Computed values

compound, space group, functional, result
In2SbF, P4/nmm, SevenNet-l3i5 (machine-learned potential), volume of the conventional unit cell 210.2 Å³; number of atoms in the cell 8; volume per atom 26.27 Å³
BaPrAlTiO6, P4mm, r²SCAN, volume of the conventional unit cell 117.8 Å³; number of formula units Z 1
LiF, Fm-3m, optB88-vdW, volume of the conventional unit cell 66.44 Å³; number of atoms in the cell 8; volume per atom 8.305 Å³
Li2HgSBr2, Cmc21, r2SCAN+rVV10, volume of the conventional unit cell (Z = 4) 601.2 Å³
Heusler Pd2InMg, -, r²SCAN, volume of the conventional unit cell (16 atoms) 265.4 Å³
ScRu2Sb2, I4/mmm, GGA-PBEsol, volume of the conventional unit cell (10 atoms) 200.1 Å³
VNi2Al, P4/mmm, SG4, volume of the conventional unit cell 46.67 Å³; number of formula units Z 1
BaPdZnSi, R3m, optPBE-vdW, "volume of the conventional unit cell (hexagonal axes, Z = 3) 289.5 Å³"
TaP (tantalum monophosphide), Cmcm, r2SCAN+SOC, volume of the conventional unit cell 123.2 Å³; number of atoms in the cell 8; volume per atom 15.40 Å³
KNa2TlI4, P2/m, r2SCAN+rVV10, volume of the conventional unit cell 299.8 Å³; number of formula units Z 1
WAg3, Pmmm, SG4, volume of the conventional unit cell 65.10 Å³; number of formula units Z 1
NaSn5, P-421m, r²SCAN, volume of the conventional unit cell 360.6 Å³; number of atoms in the cell 12
gamma-titanium monoaluminide, -, mBEEF, volume of the conventional unit cell 31.80 Å³; number of atoms in the cell 2
AlSb (aluminium antimonide), P42/mnm, LDA, volume of the conventional unit cell 238.9 Å³; number of formula units Z 4
KCoO2, R-3m, r2SCAN+rVV10, volume of the conventional unit cell (hexagonal axes) 130.3 Å³; number of formula units Z 3; volume per atom 10.86 Å³
ZrNi2Al5, I4/mmm, r²SCAN, volume of the conventional unit cell (Z = 2) 231.4 Å³
RuPdAs, F-43m, GGA-PBEsol, volume of the conventional unit cell 186.6 Å³; number of formula units Z 4
Nb3CS2, P-3m1, PET-OMat-S (machine-learned potential), volume of the conventional unit cell 177.1 Å³; number of atoms in the cell 12; volume per atom 14.75 Å³
NiGeSb, R-3m, PET-OMat-S (machine-learned potential), "volume of the conventional unit cell (hexagonal axes, Z = 6) 360.3 Å³; volume per atom 20.02 Å³"
KPbAlCl6, P312, r2SCAN+rVV10, volume of the conventional unit cell 259.9 Å³; number of formula units Z 1
In5ScN6, P31m, HSE12+SOC, volume of the conventional unit cell 181.8 Å³; number of atoms in the cell 12; volume per atom 15.15 Å³
KNa2PO3S, Cm, GGA-PBEsol, volume of the conventional unit cell 263.0 Å³; number of formula units Z 2
Cs2AuH2I, P4/mmm, r2SCAN+rVV10, volume of the conventional unit cell (Z = 1) 183.7 Å³
SrAgIn, C2/m, HSE, volume of the conventional unit cell (12 atoms) 340.3 Å³; volume per atom 28.36 Å³
CaPbSn, Cmcm, r²SCAN, volume of the conventional unit cell 350.0 Å³; number of formula units Z 4
Sr2Pt4GeSb3, P-4m2, GGA-PBEsol, volume of the conventional unit cell 220.1 Å³; number of formula units Z 1; volume per atom 22.01 Å³
Er2GeO5, P21/c, r²SCAN, volume of the conventional unit cell 417.6 Å³; number of formula units Z 4
LiCu3Cl4, C2, r²SCAN, volume of the conventional unit cell 309.1 Å³; number of atoms in the cell 16
SrMgGa4, P-6m2, AM05, volume of the conventional unit cell (Z = 1) 123.7 Å³
MnP-type NiSi, Pnma, optB86b-vdW, volume of the conventional unit cell (Z = 4) 96.72 Å³
HfZr3Ir2Ga6, R3m, r²SCAN, volume of the conventional unit cell (hexagonal axes) 599.1 Å³; number of atoms in the cell 36
RbSn2Sb3O12, R-3, GGA-PBEsol, "volume of the conventional unit cell (hexagonal axes, 108 atoms) 1797 Å³; volume per atom 16.64 Å³"